Simulation summary

Within r2SCAN + spin-orbit coupling, TaNiAs (space group No. 62) (remark: The undoped crystal's own electrons and holes change the coefficient by 10 μV/K or more up to 10²¹ per cm³ at 300 K, up to 10²¹ at 600 K and up to 10²¹ at 900 K, and the second set's often at heavier doping and lower temperature too. Those values hang on the overlap, and on giving electrons and holes the same relaxation time. r2SCAN can close a real gap. HSE06 gives these bands no gap) is found to have a σ_aa/τ at zero doping and T = 300 K of 55 ×10¹⁸ per Ω m s, a σ_aa/τ at zero doping and T = 600 K of 70 ×10¹⁸ per Ω m s, a σ_aa/τ at zero doping and T = 900 K of 88 ×10¹⁸ per Ω m s, an intrinsic σ/τ along b at 300 K of 45 ×10¹⁸ per Ω m s, an intrinsic σ/τ along b at 600 K of 59 ×10¹⁸ per Ω m s and an intrinsic σ/τ along b at 900 K of 74 ×10¹⁸ per Ω m s.
Within HSE06 + spin-orbit coupling, wurtzite CdO (space group P63mc) is found to have a σ_aa/τ at zero doping and T = 600 K of 0.00014 ×10¹⁸ per Ω m s, a σ_aa/τ at zero doping and T = 900 K of 0.0096 ×10¹⁸ per Ω m s, a σ_c/τ (undoped, 600 K) of 0.00012 ×10¹⁸ per Ω m s and a σ_c/τ (undoped, 900 K) of 0.0084 ×10¹⁸ per Ω m s.
ScSbSe3 (space group P21/m) was studied in HSE06 + spin-orbit coupling, where its σ/τ at zero doping and T = 600 K equals 0.00016 ×10¹⁸ per Ω m s and its σ/τ at zero doping and T = 900 K equals 0.0083 ×10¹⁸ per Ω m s.
AgVTeO6 (space group No. 163) was studied in r2SCAN + spin-orbit coupling (remark: The undoped crystal's own electrons and holes change the coefficient by 10 μV/K or more up to 10¹⁹ per cm³ at 300 K, up to 10²⁰ at 600 K and up to 10²¹ at 900 K, and the second set's often at heavier doping and lower temperature too. Those values, of which some even have their sign reversed, hang on the gap, and on giving electrons and holes the same relaxation time. r2SCAN usually makes a gap too narrow. HSE06 gives these bands a gap of 1.08 eV), where its σ_aa/τ at zero doping and T = 300 K equals 0.25 ×10¹⁸ per Ω m s, its σ_aa/τ at zero doping and T = 600 K equals 2.7 ×10¹⁸ per Ω m s, its σ_aa/τ at zero doping and T = 900 K equals 6.9 ×10¹⁸ per Ω m s, its σ_c/τ (undoped, 300 K) equals 0.10 ×10¹⁸ per Ω m s, its σ_c/τ (undoped, 600 K) equals 0.96 ×10¹⁸ per Ω m s and its σ_c/τ (undoped, 900 K) equals 2.3 ×10¹⁸ per Ω m s.
ordered GeTe0.5Se0.5 (space group No. 6) was studied in HSE06 + spin-orbit coupling, where its intrinsic conductivity per relaxation time σ/τ at 300 K along the least conductive axis equals 0.075 ×10¹⁸ per Ω m s, its intrinsic conductivity per relaxation time σ/τ at 600 K along the least conductive axis equals 0.65 ×10¹⁸ per Ω m s and its intrinsic conductivity per relaxation time σ/τ at 900 K along the least conductive axis equals 1.9 ×10¹⁸ per Ω m s.
Ti3Ni4Sb4 (space group No. 121) was studied in HSE06 + spin-orbit coupling, where its σ_aa/τ at zero doping and T = 600 K equals 0.0041 ×10¹⁸ per Ω m s, its σ_aa/τ at zero doping and T = 900 K equals 0.10 ×10¹⁸ per Ω m s, its σ_c/τ (undoped, 600 K) equals 0.0043 ×10¹⁸ per Ω m s and its σ_c/τ (undoped, 900 K) equals 0.12 ×10¹⁸ per Ω m s.
Within r2SCAN + spin-orbit coupling, BaSb2 (space group P21/m) (remark: The undoped crystal's own electrons and holes change the coefficient by 10 μV/K or more up to 10²⁰ per cm³ at 300 K, up to 10²⁰ at 600 K and up to 10²⁰ at 900 K, and the second set's often at heavier doping and lower temperature too. Those values, of which some even have their sign reversed, hang on the overlap, and on giving electrons and holes the same relaxation time. r2SCAN can close a real gap. HSE06 gives these bands no gap) is found to have an intrinsic σ/τ along the most conductive axis at 300 K of 15 ×10¹⁸ per Ω m s, an intrinsic σ/τ along the most conductive axis at 600 K of 23 ×10¹⁸ per Ω m s, an intrinsic σ/τ along the most conductive axis at 900 K of 34 ×10¹⁸ per Ω m s, an undoped electrical conductivity over relaxation time along the second principal axis at 300 K of 10 ×10¹⁸ per Ω m s, an undoped electrical conductivity over relaxation time along the second principal axis at 600 K of 14 ×10¹⁸ per Ω m s and an undoped electrical conductivity over relaxation time along the second principal axis at 900 K of 17 ×10¹⁸ per Ω m s.
Zn3TeSe2 (space group No. 9) was studied in r2SCAN + spin-orbit coupling, where its σ/τ at zero doping and T = 900 K equals 0.00019 ×10¹⁸ per Ω m s.
Within r2SCAN + spin-orbit coupling, ordered Ge0.1875Si0.8125 (space group No. 1) (remark: The undoped crystal's own electrons and holes change the coefficient by 10 μV/K or more up to 10¹⁹ per cm³ at 900 K, and the second set's often at heavier doping and lower temperature too. Those values hang on the gap, and on giving electrons and holes the same relaxation time. r2SCAN usually makes a gap too narrow. HSE06 gives these bands a gap of 1.07 eV) is found to have a σ/τ at zero doping and T = 600 K of 0.0096 ×10¹⁸ per Ω m s and a σ/τ at zero doping and T = 900 K of 0.19 ×10¹⁸ per Ω m s.
YCuSeS (space group No. 156) was studied in r2SCAN + spin-orbit coupling, where its σ_aa/τ at zero doping and T = 900 K equals 0.0026 ×10¹⁸ per Ω m s and its σ_c/τ (undoped, 900 K) equals 0.00094 ×10¹⁸ per Ω m s.
Within HSE06 + spin-orbit coupling, ZnSiAsP (space group No. 24) is found to have a σ_aa/τ at zero doping and T = 900 K of 0.00010 ×10¹⁸ per Ω m s, an intrinsic σ/τ along b at 900 K of 0.00012 ×10¹⁸ per Ω m s and a σ_c/τ (undoped, 900 K) of 0.00015 ×10¹⁸ per Ω m s.
NdCdGa (space group No. 189) was studied in r2SCAN + spin-orbit coupling (remark: The undoped crystal's own electrons and holes change the coefficient by 10 μV/K or more up to 10²⁰ per cm³ at 300 K, up to 10²¹ at 600 K and up to 10²¹ at 900 K, and the second set's often at heavier doping and lower temperature too. Those values, of which some even have their sign reversed, hang on the overlap, and on giving electrons and holes the same relaxation time. r2SCAN can close a real gap. In the DFT code and without spin-orbit coupling, HSE06 gives these bands no gap), where its σ/τ at zero doping and T = 300 K equals 40 ×10¹⁸ per Ω m s, its σ/τ at zero doping and T = 600 K equals 41 ×10¹⁸ per Ω m s and its σ/τ at zero doping and T = 900 K equals 45 ×10¹⁸ per Ω m s.
Within r2SCAN + spin-orbit coupling, WAlB (space group No. 63) (remark: The undoped crystal's own electrons and holes change the coefficient by 10 μV/K or more up to 10²¹ per cm³ at 300 K, up to 10²¹ at 600 K and up to 10²¹ at 900 K, and the second set's often at heavier doping and lower temperature too. Those values, of which some even have their sign reversed, hang on the overlap, and on giving electrons and holes the same relaxation time. r2SCAN can close a real gap. HSE06 gives these bands no gap) is found to have a σ_aa/τ at zero doping and T = 300 K of 320 ×10¹⁸ per Ω m s, a σ_aa/τ at zero doping and T = 600 K of 330 ×10¹⁸ per Ω m s, a σ_aa/τ at zero doping and T = 900 K of 350 ×10¹⁸ per Ω m s, an intrinsic σ/τ along b at 300 K of 80 ×10¹⁸ per Ω m s, an intrinsic σ/τ along b at 600 K of 81 ×10¹⁸ per Ω m s and an intrinsic σ/τ along b at 900 K of 82 ×10¹⁸ per Ω m s.
HfTe5 (space group No. 63) was studied in r2SCAN + spin-orbit coupling (remark: The undoped crystal's own electrons and holes change the coefficient by 10 μV/K or more up to 10¹⁹ per cm³ at 300 K, up to 10²⁰ at 600 K and up to 10²⁰ at 900 K, and the second set's often at heavier doping and lower temperature too. Those values, of which some even have their sign reversed, hang on the gap, and on giving electrons and holes the same relaxation time. r2SCAN can close a real gap. HSE06 gives these bands a gap of 0.06 eV), where its σ/τ at zero doping and T = 300 K equals 2.5 ×10¹⁸ per Ω m s, its σ/τ at zero doping and T = 600 K equals 9.7 ×10¹⁸ per Ω m s and its σ/τ at zero doping and T = 900 K equals 20 ×10¹⁸ per Ω m s.
2H-MoS2 (space group No. 194) was studied in r2SCAN + spin-orbit coupling (remark: The undoped crystal's own electrons and holes change the coefficient by 10 μV/K or more up to 10¹⁸ per cm³ at 900 K, and the second set's often at heavier doping and lower temperature too. Those values hang on the gap, and on giving electrons and holes the same relaxation time. r2SCAN usually makes a gap too narrow. HSE06 gives these bands a gap of 1.42 eV), where its σ_aa/τ at zero doping and T = 600 K equals 0.00051 ×10¹⁸ per Ω m s, its σ_aa/τ at zero doping and T = 900 K equals 0.025 ×10¹⁸ per Ω m s, its σ_c/τ (undoped, 600 K) equals 0.00030 ×10¹⁸ per Ω m s and its σ_c/τ (undoped, 900 K) equals 0.017 ×10¹⁸ per Ω m s.
Within r2SCAN + spin-orbit coupling, Sb2AsS2 (space group No. 12) (remark: The undoped crystal's own electrons and holes change the coefficient by 10 μV/K or more up to 10¹⁸ per cm³ at 600 K and up to 10¹⁹ at 900 K, and the second set's often at heavier doping and lower temperature too. Those values, of which some even have their sign reversed, hang on the gap, and on giving electrons and holes the same relaxation time. r2SCAN usually makes a gap too narrow. HSE06 gives these bands a gap of 0.59 eV) is found to have an intrinsic σ/τ along the most conductive axis at 300 K of 0.0038 ×10¹⁸ per Ω m s, an intrinsic σ/τ along the most conductive axis at 600 K of 0.27 ×10¹⁸ per Ω m s, an intrinsic σ/τ along the most conductive axis at 900 K of 1.4 ×10¹⁸ per Ω m s, an undoped electrical conductivity over relaxation time along the second principal axis at 300 K of 0.0012 ×10¹⁸ per Ω m s, an undoped electrical conductivity over relaxation time along the second principal axis at 600 K of 0.081 ×10¹⁸ per Ω m s and an undoped electrical conductivity over relaxation time along the second principal axis at 900 K of 0.40 ×10¹⁸ per Ω m s.
Within r2SCAN + spin-orbit coupling, K2PdSe2 (space group No. 71) (remark: The undoped crystal's own electrons and holes change the coefficient by 10 μV/K or more up to 10¹⁹ per cm³ at 900 K, and the second set's often at heavier doping and lower temperature too. Those values, of which some even have their sign reversed, hang on the gap, and on giving electrons and holes the same relaxation time. r2SCAN usually makes a gap too narrow. HSE06 gives these bands a gap of 1.62 eV) is found to have a σ/τ at zero doping and T = 600 K of 0.0011 ×10¹⁸ per Ω m s and a σ/τ at zero doping and T = 900 K of 0.057 ×10¹⁸ per Ω m s.
wurtzite-stannite Ag2ZnGeS4 was studied in r2SCAN + spin-orbit coupling (remark: The undoped crystal's own electrons and holes change the coefficient by 10 μV/K or more up to 10¹⁸ per cm³ at 900 K, and the second set's often at heavier doping and lower temperature too. Those values hang on the gap, and on giving electrons and holes the same relaxation time. r2SCAN usually makes a gap too narrow. HSE06 gives these bands a gap of 1.89 eV), where its σ_aa/τ at zero doping and T = 900 K equals 0.0053 ×10¹⁸ per Ω m s, its intrinsic σ/τ along b at 900 K equals 0.0035 ×10¹⁸ per Ω m s and its σ_c/τ (undoped, 900 K) equals 0.0036 ×10¹⁸ per Ω m s.
Cu2CdSnTe3S (space group Cm) was studied in r2SCAN + spin-orbit coupling (remark: The undoped crystal's own electrons and holes change the coefficient by 10 μV/K or more up to 10¹⁸ per cm³ at 300 K, up to 10¹⁹ at 600 K and up to 10²⁰ at 900 K, and the second set's often at heavier doping and lower temperature too. Those values, of which some even have their sign reversed, hang on the gap, and on giving electrons and holes the same relaxation time. r2SCAN usually makes a gap too narrow. HSE06 gives these bands a gap of 0.62 eV), where its intrinsic σ/τ along the most conductive axis at 300 K equals 0.12 ×10¹⁸ per Ω m s, its intrinsic σ/τ along the most conductive axis at 600 K equals 1.1 ×10¹⁸ per Ω m s, its intrinsic σ/τ along the most conductive axis at 900 K equals 3.0 ×10¹⁸ per Ω m s, its undoped electrical conductivity over relaxation time along the second principal axis at 300 K equals 0.090 ×10¹⁸ per Ω m s, its undoped electrical conductivity over relaxation time along the second principal axis at 600 K equals 0.85 ×10¹⁸ per Ω m s and its undoped electrical conductivity over relaxation time along the second principal axis at 900 K equals 2.3 ×10¹⁸ per Ω m s.
Within HSE06 + spin-orbit coupling, BaSe3 (space group No. 113) is found to have a σ/τ at zero doping and T = 900 K of 0.00010 ×10¹⁸ per Ω m s.
Ta2Ru3Sn2 (space group No. 160) was studied in r2SCAN + spin-orbit coupling (remark: The undoped crystal's own electrons and holes change the coefficient by 10 μV/K or more up to 10¹⁹ per cm³ at 600 K and up to 10¹⁹ at 900 K, and the second set's often at heavier doping and lower temperature too. Those values hang on the gap, and on giving electrons and holes the same relaxation time. HSE06 gives these bands a gap of 0.84 eV), where its σ_aa/τ at zero doping and T = 300 K equals 0.00027 ×10¹⁸ per Ω m s, its σ_aa/τ at zero doping and T = 600 K equals 0.078 ×10¹⁸ per Ω m s, its σ_aa/τ at zero doping and T = 900 K equals 0.67 ×10¹⁸ per Ω m s, its σ_c/τ (undoped, 300 K) equals 0.00039 ×10¹⁸ per Ω m s, its σ_c/τ (undoped, 600 K) equals 0.093 ×10¹⁸ per Ω m s and its σ_c/τ (undoped, 900 K) equals 0.71 ×10¹⁸ per Ω m s.
CaCuAs (space group P63/mmc) was studied in HSE06 + spin-orbit coupling, where its σ_aa/τ at zero doping and T = 300 K equals 0.00042 ×10¹⁸ per Ω m s, its σ_aa/τ at zero doping and T = 600 K equals 0.11 ×10¹⁸ per Ω m s, its σ_aa/τ at zero doping and T = 900 K equals 0.96 ×10¹⁸ per Ω m s, its σ_c/τ (undoped, 300 K) equals 0.00015 ×10¹⁸ per Ω m s, its σ_c/τ (undoped, 600 K) equals 0.045 ×10¹⁸ per Ω m s and its σ_c/τ (undoped, 900 K) equals 0.39 ×10¹⁸ per Ω m s.
marcasite FeS2 (space group No. 58) was studied in r2SCAN + spin-orbit coupling (remark: The undoped crystal's own electrons and holes change the coefficient by 10 μV/K or more up to 10¹⁸ per cm³ at 900 K, and the second set's often at heavier doping and lower temperature too. Those values hang on the gap, and on giving electrons and holes the same relaxation time. r2SCAN usually makes a gap too narrow. HSE06 gives these bands a gap of 2.23 eV), where its σ/τ at zero doping and T = 600 K equals 4.7e-05 ×10¹⁸ per Ω m s and its σ/τ at zero doping and T = 900 K equals 0.0081 ×10¹⁸ per Ω m s.
KTlO (space group No. 12) was studied in r2SCAN + spin-orbit coupling, where its intrinsic σ/τ along the most conductive axis at 900 K equals 0.0014 ×10¹⁸ per Ω m s, its undoped electrical conductivity over relaxation time along the second principal axis at 900 K equals 0.0012 ×10¹⁸ per Ω m s and its intrinsic conductivity per relaxation time σ/τ at 900 K along the least conductive axis equals 0.0011 ×10¹⁸ per Ω m s.
AsTeSe3 (space group P21/m) was studied in r2SCAN + spin-orbit coupling (remark: The undoped crystal's own electrons and holes change the coefficient by 10 μV/K or more up to 10²¹ per cm³ at 300 K, up to 10²¹ at 600 K and up to 10²¹ at 900 K, and the second set's often at heavier doping and lower temperature too. Those values, of which some even have their sign reversed, hang on the overlap, and on giving electrons and holes the same relaxation time. r2SCAN can close a real gap. HSE06 gives these bands no gap), where its σ/τ at zero doping and T = 300 K equals 87 ×10¹⁸ per Ω m s, its σ/τ at zero doping and T = 600 K equals 87 ×10¹⁸ per Ω m s and its σ/τ at zero doping and T = 900 K equals 87 ×10¹⁸ per Ω m s.
Sr8Sb4OF2 (space group No. 139) was studied in r2SCAN + spin-orbit coupling, where its σ/τ at zero doping and T = 600 K equals 4.7e-05 ×10¹⁸ per Ω m s and its σ/τ at zero doping and T = 900 K equals 0.0037 ×10¹⁸ per Ω m s.
ScIrSi (space group No. 62) was studied in r2SCAN + spin-orbit coupling (remark: The undoped crystal's own electrons and holes change the coefficient by 10 μV/K or more up to 10²¹ per cm³ at 300 K, up to 10²¹ at 600 K and up to 10²¹ at 900 K, and the second set's often at heavier doping and lower temperature too. Those values, of which some even have their sign reversed, hang on the overlap, and on giving electrons and holes the same relaxation time. HSE06 gives these bands no gap), where its σ/τ at zero doping and T = 300 K equals 64 ×10¹⁸ per Ω m s, its σ/τ at zero doping and T = 600 K equals 66 ×10¹⁸ per Ω m s and its σ/τ at zero doping and T = 900 K equals 69 ×10¹⁸ per Ω m s.
YZnPO (space group No. 166) was studied in r2SCAN + spin-orbit coupling, where its σ_aa/τ at zero doping and T = 900 K equals 0.0015 ×10¹⁸ per Ω m s and its σ_c/τ (undoped, 900 K) equals 0.00030 ×10¹⁸ per Ω m s.
Within HSE06 + spin-orbit coupling, ordered W0.75Mo0.25Te1.5Se0.5 (space group No. 156) is found to have a σ/τ at zero doping and T = 300 K of 0.0059 ×10¹⁸ per Ω m s, a σ/τ at zero doping and T = 600 K of 0.23 ×10¹⁸ per Ω m s and a σ/τ at zero doping and T = 900 K of 0.92 ×10¹⁸ per Ω m s.
Within HSE06 + spin-orbit coupling, BaPb (space group No. 63) is found to have a σ/τ at zero doping and T = 300 K of 85 ×10¹⁸ per Ω m s, a σ/τ at zero doping and T = 600 K of 86 ×10¹⁸ per Ω m s and a σ/τ at zero doping and T = 900 K of 87 ×10¹⁸ per Ω m s.
Ag2PdO2 (space group Immm) was studied in r2SCAN + spin-orbit coupling (remark: The undoped crystal's own electrons and holes change the coefficient by 10 μV/K or more up to 10¹⁸ per cm³ at 300 K, up to 10²⁰ at 600 K and up to 10²⁰ at 900 K, and the second set's often at heavier doping and lower temperature too. Those values, of which some even have their sign reversed, hang on the gap, and on giving electrons and holes the same relaxation time. r2SCAN usually makes a gap too narrow. HSE06 gives these bands a gap of 1.10 eV), where its σ_c/τ (undoped, 300 K) equals 0.011 ×10¹⁸ per Ω m s, its σ_c/τ (undoped, 600 K) equals 0.44 ×10¹⁸ per Ω m s and its σ_c/τ (undoped, 900 K) equals 2.1 ×10¹⁸ per Ω m s.
Within r2SCAN + spin-orbit coupling, LiYSe2 (space group No. 166) is found to have a σ/τ at zero doping and T = 900 K of 8.3e-05 ×10¹⁸ per Ω m s.